Calculated properties

At the r²SCAN+rVV10 level, C10H8F6N8O (Cc) shows a hole mass (at 19° from the normal to the bc plane) of 16 m_e and a hole mass (at 19° from c) of 31 m_e.